{"compound": "Li7Cr2O6F3", "space_group": "C2/m, #12", "method": "derived from harmonic phonons (r2SCAN+U, with PBEsol+U's Born charges)", "harmonic heat capacity per volume at 298 K by r2SCAN+U [MJ/(m³·K)]": 3.78}